formula  space group  theory  result
Nb3Ta7  No. 12  DFT-r2SCAN  unit-cell volume (20 atoms) 361.1 Å³
PdZnP2  Pca21  DFT-r2SCAN  volume of the unit cell (Z = 4) 261.8 Å³